Calculated properties

- C<sub>7</sub>H<sub>8</sub>ClNOZn [P2<sub>1</sub>2<sub>1</sub>2<sub>1</sub>, orthorhombic]: r²SCAN+rVV10 quadrupole coupling size (Zn) 15.1 MHz, highest NQR line (Zn) 4.09 MHz, field gradient Vzz (O) 15.6 ×10²¹ V/m², field gradient's asymmetry (O) 0.65, quadrupole coupling size (O) 9.67 MHz, highest NQR line (O) 2.71 MHz